Simulation summary

crystal  space group  system  theory  remark  result
TlClO4  Pnma  electrons  HSE06 with spin–orbit coupling  -  peak τ-scaled power factor σS²/τ at 300 K under the constraint abs(S) ≥ 100 μV K⁻¹ 12 ×10¹⁰ W/(m K² s)
YB2C2  P4/mbm  electrons  HSE06 with spin–orbit coupling  -  maximum PF/τ at 300 K 1.2 ×10¹⁰ W/(m K² s); maximum PF/τ at 600 K 4.5 ×10¹⁰ W/(m K² s); maximum PF/τ at 900 K 8.5 ×10¹⁰ W/(m K² s)
Sr2YNbO6  P21/c  holes  HSE06 with spin–orbit coupling  The holes are so heavy that they may hop rather than move in bands, which the calculation assumes  maximum PF/τ at 300 K 18 ×10¹⁰ W/(m K² s); maximum PF/τ at 600 K 21 ×10¹⁰ W/(m K² s); maximum PF/τ at 900 K 26 ×10¹⁰ W/(m K² s)
La3YS6 (lanthanum yttrium sulfide)  R-3, no. 148  hole carriers  HSE06 with spin–orbit coupling  -  maximum PF/τ at 300 K 7.3 ×10¹⁰ W/(m K² s)
Sr3ScIrO6 (strontium scandium iridium oxide)  R-3c, no. 167  hole carriers  HSE06 with spin–orbit coupling  The holes are so heavy that they may hop rather than move in bands, which the calculation assumes  maximum PF/τ at 300 K 8.9 ×10¹⁰ W/(m K² s); maximum PF/τ at 600 K 7.2 ×10¹⁰ W/(m K² s); maximum PF/τ at 900 K 5.6 ×10¹⁰ W/(m K² s)
BeAs2 (beryllium arsenide)  C2/c, no. 15  hole carriers  r2SCAN with spin–orbit coupling  The undoped crystal's own electrons and holes change the coefficient by 10 μV/K or more up to 10¹⁸ per cm³ at 600 K and up to 10¹⁹ at 900 K, and the second set's often at heavier doping and lower temperature too. Those values hang on the gap, and on giving electrons and holes the same relaxation time. r2SCAN usually makes a gap too narrow. HSE06 gives these bands a gap of 0.92 eV  peak τ-scaled power factor σS²/τ at 300 K under the constraint abs(S) ≥ 100 μV K⁻¹ 5.1 ×10¹⁰ W/(m K² s); peak τ-scaled power factor σS²/τ at 600 K under the constraint abs(S) ≥ 100 μV K⁻¹ 27 ×10¹⁰ W/(m K² s)
Cu2BeGeS4  I-42m, no. 121  hole carriers  r2SCAN with spin–orbit coupling  The undoped crystal's own electrons and holes change the coefficient by 10 μV/K or more up to 10¹⁸ per cm³ at 600 K and up to 10¹⁹ at 900 K, and the second set's often at heavier doping and lower temperature too. Those values, of which some even have their sign reversed, hang on the gap, and on giving electrons and holes the same relaxation time. r2SCAN usually makes a gap too narrow. HSE06 gives these bands a gap of 1.53 eV  maximum PF/τ at 300 K 9.5 ×10¹⁰ W/(m K² s); maximum PF/τ at 600 K 30 ×10¹⁰ W/(m K² s); maximum PF/τ at 900 K 55 ×10¹⁰ W/(m K² s)
MgGaRhO4 (magnesium gallium rhodium oxide)  Imma, no. 74  free carriers (electrons)  HSE06 with spin–orbit coupling  -  maximum PF/τ at 300 K 9.9 ×10¹⁰ W/(m K² s); maximum PF/τ at 600 K 31 ×10¹⁰ W/(m K² s); maximum PF/τ at 900 K 55 ×10¹⁰ W/(m K² s)
BeGeSb2  I-42d  electrons  r2SCAN with spin–orbit coupling  The undoped crystal's own electrons and holes change the coefficient by 10 μV/K or more up to 10¹⁹ per cm³ at 300 K, up to 10¹⁹ at 600 K and up to 10²⁰ at 900 K, and the second set's often at heavier doping and lower temperature too. Those values, of which some even have their sign reversed, hang on the gap, and on giving electrons and holes the same relaxation time. r2SCAN usually makes a gap too narrow. HSE06 gives these bands a gap of 0.36 eV  peak τ-scaled power factor σS²/τ at 300 K under the constraint abs(S) ≥ 100 μV K⁻¹ 4.1 ×10¹⁰ W/(m K² s); peak τ-scaled power factor σS²/τ at 600 K under the constraint abs(S) ≥ 100 μV K⁻¹ 15 ×10¹⁰ W/(m K² s)
BiNbO4 (bismuth niobium oxide)  C2/c, no. 15  free carriers (electrons)  HSE06 with spin–orbit coupling  -  maximum PF/τ at 300 K 15 ×10¹⁰ W/(m K² s); maximum PF/τ at 600 K 33 ×10¹⁰ W/(m K² s); maximum PF/τ at 900 K 44 ×10¹⁰ W/(m K² s)
tetragonal CaWO4  -  free carriers (electrons)  HSE06 with spin–orbit coupling  -  maximum PF/τ at 300 K 7.8 ×10¹⁰ W/(m K² s); maximum PF/τ at 600 K 16 ×10¹⁰ W/(m K² s); maximum PF/τ at 900 K 18 ×10¹⁰ W/(m K² s)
BaZnSi (barium zinc silicide)  P6_3/mmc, no. 194  free carriers (electrons)  r2SCAN with spin–orbit coupling  The undoped crystal's own electrons and holes change the coefficient by 10 μV/K or more up to 10²¹ per cm³ at 300 K, up to 10²¹ at 600 K and up to 10²¹ at 900 K, and the second set's often at heavier doping and lower temperature too. Those values, of which some even have their sign reversed, hang on the overlap, and on giving electrons and holes the same relaxation time. r2SCAN can close a real gap. HSE06 gives these bands no gap  maximum PF/τ at 600 K 0.50 ×10¹⁰ W/(m K² s); maximum PF/τ at 900 K 0.90 ×10¹⁰ W/(m K² s)
BN  P6_3/mmc, no. 194  hole carriers  r2SCAN with spin–orbit coupling  -  maximum PF/τ at 300 K 8.7 ×10¹⁰ W/(m K² s); maximum PF/τ at 600 K 25 ×10¹⁰ W/(m K² s); maximum PF/τ at 900 K 47 ×10¹⁰ W/(m K² s)
GeSeS  P2_1/c, no. 14  free carriers (electrons)  HSE06 with spin–orbit coupling  -  maximum PF/τ at 300 K 6.8 ×10¹⁰ W/(m K² s); maximum PF/τ at 600 K 19 ×10¹⁰ W/(m K² s); maximum PF/τ at 900 K 31 ×10¹⁰ W/(m K² s)
half-Heusler ZrPdSn  -  hole carriers  HSE06 with spin–orbit coupling  -  maximum PF/τ at 300 K 11 ×10¹⁰ W/(m K² s); maximum PF/τ at 600 K 35 ×10¹⁰ W/(m K² s); maximum PF/τ at 900 K 62 ×10¹⁰ W/(m K² s)
Al3AsTe3  Cm, no. 8  hole carriers  HSE06 with spin–orbit coupling  -  maximum PF/τ at 300 K 12 ×10¹⁰ W/(m K² s); maximum PF/τ at 600 K 23 ×10¹⁰ W/(m K² s); maximum PF/τ at 900 K 31 ×10¹⁰ W/(m K² s)
Sr2CaAs2 (strontium calcium arsenide)  Ibam, no. 72  hole carriers  HSE06 with spin–orbit coupling  -  peak τ-scaled power factor σS²/τ at 300 K under the constraint abs(S) ≥ 100 μV K⁻¹ 6.0 ×10¹⁰ W/(m K² s)
BiTe2 (bismuth telluride)  C2/m, no. 12  hole carriers  HSE06 with spin–orbit coupling  -  peak τ-scaled power factor σS²/τ at 300 K under the constraint abs(S) ≥ 100 μV K⁻¹ 5.9 ×10¹⁰ W/(m K² s)
LiAlGe  F-43m  holes  r2SCAN with spin–orbit coupling  The undoped crystal's own electrons and holes change the coefficient by 10 μV/K or more up to 10¹⁸ per cm³ at 300 K, up to 10¹⁹ at 600 K and up to 10²⁰ at 900 K, and the second set's often at heavier doping and lower temperature too. Those values hang on the gap, and on giving electrons and holes the same relaxation time. r2SCAN usually makes a gap too narrow. HSE06 gives these bands a gap of 0.35 eV  maximum PF/τ at 300 K 11 ×10¹⁰ W/(m K² s); maximum PF/τ at 600 K 35 ×10¹⁰ W/(m K² s); maximum PF/τ at 900 K 66 ×10¹⁰ W/(m K² s)
Sn4SeS3  Pm, no. 6  free carriers (electrons)  HSE06 with spin–orbit coupling  -  maximum PF/τ at 300 K 12 ×10¹⁰ W/(m K² s); maximum PF/τ at 600 K 41 ×10¹⁰ W/(m K² s); maximum PF/τ at 900 K 75 ×10¹⁰ W/(m K² s)
AlB2-type ZrB2  P6/mmm, no. 191  free carriers (electrons)  HSE06 with spin–orbit coupling  -  maximum PF/τ at 300 K 4.7 ×10¹⁰ W/(m K² s); maximum PF/τ at 600 K 19 ×10¹⁰ W/(m K² s); maximum PF/τ at 900 K 40 ×10¹⁰ W/(m K² s)
corundum-type Mg4Nb2O9  -  hole carriers  r2SCAN with spin–orbit coupling  -  maximum PF/τ at 300 K 19 ×10¹⁰ W/(m K² s); maximum PF/τ at 600 K 23 ×10¹⁰ W/(m K² s); maximum PF/τ at 900 K 22 ×10¹⁰ W/(m K² s)
GeRuSe  Pmn2_1, no. 31  free carriers (electrons)  r2SCAN with spin–orbit coupling  The undoped crystal's own electrons and holes change the coefficient by 10 μV/K or more up to 10¹⁸ per cm³ at 600 K and up to 10¹⁹ at 900 K, and the second set's often at heavier doping and lower temperature too. Those values hang on the gap, and on giving electrons and holes the same relaxation time. r2SCAN usually makes a gap too narrow. HSE06 gives these bands a gap of 1.10 eV  maximum PF/τ at 300 K 9.6 ×10¹⁰ W/(m K² s); maximum PF/τ at 600 K 27 ×10¹⁰ W/(m K² s); maximum PF/τ at 900 K 53 ×10¹⁰ W/(m K² s)
BiI3 (bismuth iodide)  P-31m, no. 162  hole carriers  r2SCAN with spin–orbit coupling  The undoped crystal's own electrons and holes change the coefficient by 10 μV/K or more up to 10¹⁸ per cm³ at 900 K, and the second set's often at heavier doping and lower temperature too. Those values hang on the gap, and on giving electrons and holes the same relaxation time. r2SCAN usually makes a gap too narrow. HSE06 gives these bands a gap of 1.53 eV  maximum PF/τ at 300 K 13 ×10¹⁰ W/(m K² s); maximum PF/τ at 600 K 22 ×10¹⁰ W/(m K² s); maximum PF/τ at 900 K 27 ×10¹⁰ W/(m K² s)